Task: estimate the DD-RSH-CAM result for V<sub>O</sub> in orthorhombic BaGa<sub>4</sub>O<sub>7</sub> (barium gallium oxide) [Pmn2<sub>1</sub>, No. 31] (Wyck. 4b, frac. coords. 0.13 0.72 0.86) (remark: further charges may be stable).
Answer: (2+/0) defect level above the top of the valence band 4.28 eV and (2+/0) defect level below the bottom of the conduction band 2.20 eV

Task: estimate the r2SCAN+rVV10 result for glassy 75ZnO·17SiO<sub>2</sub>·8SnO<sub>2</sub> (remark: a learned potential made the glass).
Answer: c<sub>v</sub> (harmonic, 500 K) 0.596 kJ/(kg K) and c<sub>v</sub> (harmonic, 600 K) 0.617 kJ/(kg K)

Task: estimate the r2SCAN with spin–orbit coupling result for holes in monoclinic Sr<sub>2</sub>SnSbP [P2<sub>1</sub>/m, No. 11] (remark: The undoped crystal's own electrons and holes change the coefficient by 10 μV/K or more up to 10¹⁸ per cm³ at 600 K and up to 10¹⁹ at 900 K, and the second set's often at heavier doping and lower temperature too. Those values, of which some even have their sign reversed, hang on the gap, and on giving electrons and holes the same relaxation time. r2SCAN usually makes a gap too narrow. HSE06 gives these bands a gap of 0.83 eV).
Answer: Seebeck coefficient α for a doping density of 1e+18/cm³ at 300 K 608 μV K⁻¹, Seebeck coefficient α for a doping density of 1e+19/cm³ at 300 K 410 μV K⁻¹, Seebeck coefficient α for a doping density of 1e+20/cm³ at 300 K 213 μV K⁻¹ and Seebeck coefficient α for a doping density of 1e+21/cm³ at 300 K 38 μV K⁻¹

Task: estimate the r2SCAN meta-GGA result for monoclinic Na-Au-Ga compound NaAu<sub>4</sub>Ga<sub>2</sub> [P2<sub>1</sub>/c, No. 14].
Answer: real part of the dielectric constant at a wavelength of 633 nm -12 and ε<sub>2</sub> at 633 nm 23

Task: estimate the AMSET (on r2SCAN's bands) result for orthorhombic CuBSe<sub>2</sub> [Pna2<sub>1</sub>, No. 33] (wavelength: 355, thickness: 2000, diameter: 80, bias: 5, gap: HSE06, bands: semilocal).
Answer: μ<sub>n</sub> (photodiode) 192.4 cm²/Vs and μ<sub>p</sub> in the photodiode 356.4 cm²/Vs

Task: estimate the r2SCAN meta-GGA result for PtAg2Au2 [P-1].
Answer: ħω_p 5.80 eV, root mean square (RMS) electron velocity on the Fermi surface 8.86 ×10⁵ m/s, electrical resistivity times electron MFP 13.6 ×10⁻¹⁶ Ω m², lowest plasma frequency ω<sub>p</sub> 5.03 eV, largest intraband plasma frequency 6.38 eV and ρλ along the most favorable axis 11.5 ×10⁻¹⁶ Ω m²

Q: What does r2SCAN meta-GGA give for hexagonal Nb-Mn-Al compound NbMn<sub>3</sub>Al<sub>9</sub> [P6<sub>3</sub>/mmc, No. 194]?
A: The magnetic moment per atom is 0.00 μB/atom.

Q: What does r2SCAN meta-GGA give for La4Pt3Te [P63/mmc]?
A: The lanthanum 5d occupation number per atom is 2.0, the occupied La 5d band center relative to the Fermi level is -2.96 eV, the lanthanum 4f occupation number per atom is 0.2, the occupied La 4f band center relative to the Fermi level is -2.74 eV, the platinum 5d occupation number per atom is 8.9 and the occupied Pt 5d band center relative to the Fermi level is -3.63 eV.

Task: estimate the r2SCAN meta-GGA result for Hf6MoAl [I4/mmm].
Answer: interband imaginary permittivity ε″ at 3 eV 16 and interband imaginary permittivity ε″ at 5 eV 7.8

Task: estimate the r2SCAN0 result for trigonal Li<sub>3</sub>AlF<sub>6</sub> (trilithium hexafluoroaluminate) [P-3c1, No. 165].
Answer: volume per atom 9.2 Å^3/atom

Q: What does r2SCAN meta-GGA give for tetragonal BaSrLa<sub>4</sub>Cd<sub>2</sub>O<sub>10</sub> [I422, No. 97]?
A: The min. optical phonon freq. at Γ (imag. as negative) is -46.47 cm⁻¹, the average high-frequency dielectric constant is 4.464, the isotropically averaged refractive index n(λ → ∞) is 2.113 and the n<sub>e</sub> − n<sub>o</sub> is 0.015.

Task: estimate the HSE06 hybrid DFT result for a (1 0 0)-oriented surface of monoclinic Mn<sub>2</sub>Si(P<sub>2</sub>O<sub>7</sub>)<sub>2</sub> [C2/c, No. 15] (outermost layer Mn, subsurface O, from the bulk band edges).
Answer: surface ionisation energy 6.64 eV

Q: What does DFT (PBEsol) give for monoclinic Na<sub>2</sub>LiN<sub>9</sub> (sodium lithium nitride) [C2/m, No. 12]?
A: The average high-frequency dielectric constant is 2.526 and the isotropically averaged refractive index n(λ → ∞) is 1.589.

Task: estimate the HSE06 hybrid DFT result for the (110) surface of Cd4Te3S [Pmn21] (ending in CdS over CdTe, from the bulk band edges).
Answer: surface ionisation energy 5.82 eV

Task: estimate the r2SCAN+rVV10 shifted to the HSE06 gap result for rhombohedral MgGa<sub>2</sub>Se<sub>4</sub> (magnesium gallium selenide) [R-3m, No. 166].
Answer: theoretical blueshift of the absorption onset from the bandgap 0.99 eV, photon energy at which the direct absorption coefficient reaches 10 μm⁻¹ 3.47 eV, direct absorption coefficient at 589 nm 0.68 per μm and limiting efficiency of a 0.5-micrometre-thick solar cell based on the direct absorption spectrum 18.0 %

Task: estimate the vdW-DF result for tetragonal Sc-Li-Zn-Ga compound Sc<sub>4</sub>LiZnGa<sub>2</sub> [P4/mmm, No. 123].
Answer: N(E) within ~0.2 eV of E<sub>F</sub> 0.698 states/eV per atom

Q: What does r2SCAN meta-GGA give for trigonal Ti<sub>4</sub>Si<sub>2</sub>N<sub>7</sub> [P-3m1, No. 164]?
A: The heat of formation is -1.62 eV atom⁻¹.

Q: What does r2SCAN meta-GGA give for gadolinium orthoaluminate perovskite (at a temperature of 600 K)?
A: The frequency at 50% cumulative lattice thermal conductivity is 71 cm⁻¹ and the frequency at 90% cumulative lattice thermal conductivity is 457 cm⁻¹.

Q: What does r2SCAN+rVV10 give for MnS2 [P-3m1] (at 300 K)?
A: The median group velocity of heat-carrying phonons along the direction of lowest thermal conductivity is 0.89 km s⁻¹ and the median heat-carrier lifetime in the least thermally conductive direction is 20 ps.

Task: estimate the r2SCAN meta-GGA result for glassy Si<sub>0.68</sub>Sr<sub>0.32</sub>O<sub>1.35</sub>N<sub>0.22</sub> (remark: a learned potential made the glass).
Answer: per-atom formation energy -2.771 eV atom⁻¹

Q: What does r2SCAN+rVV10 give for the (105) surface of AgGaSnS4 [I-4]?
A: The surface formation energy is 0.57 J m⁻².

Q: What does r2SCAN meta-GGA give for rhombohedral Sm-Mn-Fe compound Sm<sub>2</sub>Mn<sub>2</sub>Fe<sub>15</sub> [R-3m, No. 166] (remark: 4f moments left out)?
A: The maximum local magnetic moment is 3.55 μB, the μ<sub>0M</sub> is 1.94 T, the absolute spin polarisation at the Fermi level is 66 % and the magnetic energy difference ΔE = E<sub>other</sub> − E<sub>FM</sub> (lowest-energy other order) is 46 meV per magnetic atom.

Q: What does HSE06 hybrid DFT give for monoclinic caesium hydrogen sulfate?
A: The theoretical minimum direct band gap is 7.34 eV and the theoretical electronic band gap E<sub>g</sub> with SOC included is 7.34 eV.

Q: What does r2SCAN with HSE06 band edges give for v<sub>Bi</sub> in triclinic CaBi<sub>6</sub>V<sub>4</sub>O<sub>20</sub> (calcium bismuth vanadium oxide) [P-1, No. 2] (on the 2i (0.35, 0.13, 0.52) site)?
A: The no. of unpaired e⁻ (charge +2) is 1, the no. of unpaired e⁻ (charge +1) is 0.00 and the no. of unpaired e⁻ (charge -3) is 0.00.